Computed values

At the r2SCAN level, La<sub>4</sub>OS<sub>4</sub>Cl<sub>2</sub> (#36) shows a mean net atomic charge of La from Bader analysis of 2.01 e, a mean net atomic charge of O from Bader analysis of -1.36 e, a mean net atomic charge of S from Bader analysis of -1.28 e and a mean net atomic charge of Cl from Bader analysis of -0.78 e.

According to r2SCAN+SOC, Pb3GeO5 (P21) has a hole-band spin splitting of 19 meV, a valence-band spin-splitting constant of 0.16 eV Å, a spin splitting Δ<sub>CB</sub> of 13 meV and a spin-splitting parameter α of the conduction band of 0.17 eV Å.